Simulation summary

Q: What does r2SCAN+rVV10 give for SrAl₂Se₂S₂ (space group Cccm)?
A: The energy above hull is 11 meV/atom, the cohesive energy is 4.57 eV/atom and the density is 3.46 g/cm³.